DFT results

LaTa$_{2}$Sn$_{2}$ in No. 139 by SevenNet-l3i5 (machine-learned potential) => unit cell volume 240.8 Å³, number of formula units Z 2
Co$_{3}$PtSi$_{4}$ in No. 146 by PET-OMat-S (machine-learned potential) => unit cell volume (hexagonal axes) 283.4 Å³, number of formula units Z 3
Al$_{2}$B$_{5}$ in No. 12 by r2SCAN => unit cell volume (28 atoms) 245.6 Å³
NiMnO$_{2}$ in No. 59 by r2SCAN+U => unit cell volume 80.00 Å³, number of atoms in the cell 8
BaNi$_{2}$Al$_{3}$ in No. 191 by r2SCAN => unit cell volume (Z = 1) 109.5 Å³, volume per atom 18.25 Å³
rutile SnO2 in P42/mnm by r2SCAN => unit cell volume (Z = 2) 72.54 Å³
ZrTaC$_{2}$ in No. 160 by PBE => unit cell volume (hexagonal axes) 182.6 Å³, number of atoms in the cell 12
ScZn$_{15}$Ge$_{16}$P$_{32}$ in No. 82 by r2SCAN => unit cell volume 2575 Å³, number of formula units Z 2, volume per atom 20.12 Å³
AlIn$_{2}$As$_{3}$ in No. 182 by rSCAN => unit cell volume (12 atoms) 260.1 Å³, volume per atom 21.67 Å³
CsTi2Cl7 in I41/amd by r2SCAN+U+rVV10 => unit cell volume (40 atoms) 1031 Å³, volume per atom 25.77 Å³
CaLaN$_{4}$ in No. 5 by r2SCAN+SOC => unit cell volume 167.3 Å³, number of formula units Z 2
TlCdNpCl$_{6}$ in No. 163 by r2SCAN+rVV10 => unit cell volume 561.6 Å³, number of formula units Z 2
CaFeRh$_{2}$B$_{2}$ in No. 65 by PBE => unit cell volume (12 atoms) 150.1 Å³
Mg$_{4}$LaCePtCu in No. 38 by PBEsol => unit cell volume 354.4 Å³, number of atoms in the cell 16
Cs1 Li1 Np1 Te3 in Cmcm, orthorhombic by r2SCAN+rVV10 => unit cell volume 858.0 Å³, number of formula units Z 4
Cd$_{8}$Zn$_{3}$IrTe$_{12}$ in No. 1 by r2SCAN+rVV10 => unit cell volume (24 atoms) 765.4 Å³
PbS$_{3}$ in No. 113 by r2SCAN+rVV10 => unit cell volume (Z = 2) 175.9 Å³
In4ON3 in I-42m by r2SCAN+rVV10 => unit cell volume 253.4 Å³, number of formula units Z 2
Li$_{2}$NbAsO$_{6}$ in No. 146 by MACE-MPA-0 (machine-learned potential) => unit cell volume (hexagonal axes) 325.4 Å³, number of formula units Z 3
CaLa$_{2}$TiO$_{6}$ in No. 148 by SevenNet-l3i5 (machine-learned potential) => unit cell volume (hexagonal axes, 30 atoms) 418.5 Å³, volume per atom 13.95 Å³
LaScNi$_{2}$Sn$_{2}$ in No. 164 by HISS+SOC => unit cell volume 124.4 Å³, number of atoms in the cell 6, volume per atom 20.73 Å³
Mn$_{2}$VS$_{4}$ in No. 12 by PBEsol => unit cell volume 199.5 Å³, number of formula units Z 2, volume per atom 14.25 Å³
InGa$_{3}$Se$_{4}$ in No. 11 by PET-OMAD-S+D3(BJ) (machine-learned potential) => unit cell volume 384.5 Å³, number of formula units Z 2, volume per atom 24.03 Å³
Li2CaGeO4 in I-42m by PBEsol => unit cell volume (Z = 2) 172.2 Å³
HfIr$_{2}$Be$_{2}$ in No. 139 by r2SCAN => unit cell volume (Z = 2) 135.0 Å³, volume per atom 13.50 Å³
ordered Na$_{0.5}$Li$_{0.5}$BeSb in No. 164 by optB86b-vdW => unit cell volume (6 atoms) 119.1 Å³
MgHgZn$_{2}$S$_{4}$ in No. 156 by PET-OMat-S (machine-learned potential) => unit cell volume 180.4 Å³, number of formula units Z 1, volume per atom 22.55 Å³
BaLa$_{2}$ZnO$_{5}$ in No. 140 by r2SCAN => unit cell volume 552.6 Å³, number of formula units Z 4, volume per atom 15.35 Å³
MnP-type NiSi in Pnma by PET-OMAD-S (machine-learned potential) => unit cell volume (8 atoms) 94.61 Å³
ZnTe in F-43m by r2SCAN => unit cell volume (Z = 4) 228.5 Å³, volume per atom 28.56 Å³
Na$_{2}$InAlTe$_{4}$ in No. 82 by r2SCAN+rVV10 => unit cell volume 560.0 Å³, number of formula units Z 2
PbI$_{2}$ (lead(II) iodide) in No. 72 by HSE06+D3 => unit cell volume (Z = 4) 468.2 Å³